Simulation summary

We ran AMSET without the carriers' screening of phonons (r²SCAN's bands fitted to HSE06's, with spin-orbit coupling) on β-N2SZr2 and found that its share of polar phonons in the pure crystal's scattering of holes at 600 K is 100 %, its ratio of the best axis's peak power factor with holes at 600 K by AMSET to the worst axis's at that doping is 1.1, its peak power factor with holes at 600 K by AMSET along the best axis is 4.2 μW/(cm K²), its conductivity with 10¹⁹ holes per cm³ at 600 K by AMSET is 48 S/cm and its mobility with 10¹⁹ holes per cm³ at 600 K by AMSET is 30 cm²/(V s).